Calculations on NbSiCSn (P3m1) with PET-MAD-S 1.6 (machine-learned potential) yield a cell volume of 147.3 Å³ and a number of formula units Z of 2.
With SCAN, we obtain for zinc-blende AlAs (F-43m) a cell volume of 182.3 Å³, a number of atoms in the cell of 8 and a volume per atom of 22.79 Å³.
Calculations on InGeS3 (R-3) with r²SCAN+rVV10 yield a cell volume (hexagonal axes) of 668.7 Å³ and a number of atoms in the cell of 30.
Calculations on La4GePTe2 (Cmmm) with DFT-r2SCAN yield a cell volume (16 atoms) of 510.0 Å³.
With DFT (LDA), we obtain for BaGa2Ge2 (I4/mmm) a cell volume of 220.0 Å³, a number of atoms in the cell of 10 and a volume per atom of 22.00 Å³.
Calculations on Ni2Ru2Co4Si3Ge (Pm) with DFT-r2SCAN yield a cell volume of 138.5 Å³, a number of formula units Z of 1 and a volume per atom of 11.54 Å³.
With DFT-PBEsol, we obtain for Ba6Pd2Si (P-62m) a cell volume (9 atoms) of 312.5 Å³ and a volume per atom of 34.72 Å³.
Calculations on Lu3AuAl5 (P-62m) with DFT-r2SCAN yield a cell volume (9 atoms) of 177.0 Å³.